Simulation summary

Within optB88-vdW, MoRh [P4/mmm] is found to have a unit-cell volume (2 atoms) of 29.46 Å³.

Within rigid-ion Morse (force field), Mg3ZnO4 [I4/mmm] is found to have a unit-cell volume of 150.5 Å³, a number of formula units Z of 2 and a volume per atom of 9.409 Å³.

GaO12Sc6Y [R-3] was studied in HSEsol, where its unit-cell volume (hexagonal axes) equals 702.7 Å³ and its number of formula units Z equals 3.

Within r2SCAN meta-GGA, Ba2CdUO6 [Fm-3m] is found to have a unit-cell volume of 649.5 Å³ and a number of formula units Z of 4.

SeTe2Zn3 [I-4m2] was studied in Stillinger-Weber (force field), where its unit-cell volume (Z = 2) equals 317.9 Å³ and its volume per atom equals 26.50 Å³.

GaIn3N4 [Pc] was studied in r2SCAN meta-GGA, where its unit-cell volume equals 231.8 Å³ and its number of formula units Z equals 2.

AuCuO2 [R-3m] was studied in r2SCAN meta-GGA, where its unit-cell volume (hexagonal axes) equals 141.4 Å³, its number of atoms in the cell equals 12 and its volume per atom equals 11.78 Å³.

CS2TaV [P3m1] was studied in rVV10, where its unit-cell volume equals 76.14 Å³ and its number of atoms in the cell equals 5.

Within WC, MgPdRhZn [F-43m] is found to have a unit-cell volume of 225.4 Å³ and a number of formula units Z of 4.

Within DFT (PBE), AsNbO4 [Pmn2_1] is found to have a unit-cell volume (12 atoms) of 205.7 Å³ and a volume per atom of 17.15 Å³.

Within EAM (force field), AgCu3 [C2/m] is found to have a unit-cell volume (8 atoms) of 108.2 Å³ and a volume per atom of 13.52 Å³.

Cd2STe2Zn [C222] was studied in DFT-LDA, where its unit-cell volume (Z = 2) equals 303.2 Å³.

CoMo3Rh2 [P-6m2] was studied in r2SCAN meta-GGA, where its unit-cell volume (6 atoms) equals 84.57 Å³.

antifluorite Ca2Ge was studied in r2SCAN meta-GGA, where its unit-cell volume (12 atoms) equals 368.8 Å³ and its volume per atom equals 30.73 Å³.

Mg2Ni4As3P [Amm2] was studied in DFT (PBEsol), where its unit-cell volume equals 294.8 Å³ and its number of formula units Z equals 2.

Within r2SCAN meta-GGA, PbS4Sb2 [R-3m] is found to have a unit-cell volume (hexagonal axes, Z = 3) of 539.7 Å³ and a volume per atom of 25.70 Å³.

Ni6Ge2B [P-62m] was studied in r2SCAN meta-GGA, where its unit-cell volume (9 atoms) equals 95.76 Å³ and its volume per atom equals 10.64 Å³.

Within vdW-DF, TiPd2O6 [P-31m] is found to have a unit-cell volume (Z = 1) of 99.08 Å³.

Within r2SCAN meta-GGA, wurtzite SiGe [P63mc] is found to have a unit-cell volume of 85.16 Å³, a number of formula units Z of 2 and a volume per atom of 21.29 Å³.

Within r2SCAN meta-GGA, SrSc2SiO6 [P4/nmm] is found to have a unit-cell volume of 215.6 Å³ and a number of formula units Z of 2.

Pb2S2SnTe [C2] was studied in DFT (PBEsol), where its unit-cell volume equals 330.1 Å³ and its number of formula units Z equals 2.

Within vdW-DF-C09, Hg2PbTe4Zn [I-4] is found to have a unit-cell volume (16 atoms) of 558.9 Å³.

PbS2Sn [P4/mmm] was studied in r2SCAN meta-GGA, where its unit-cell volume (4 atoms) equals 102.6 Å³.

Bi4S4I3Cl [Cm] was studied in PET-OMat-S+D3(BJ) (machine-learned potential), where its unit-cell volume equals 748.3 Å³ and its number of atoms in the cell equals 24.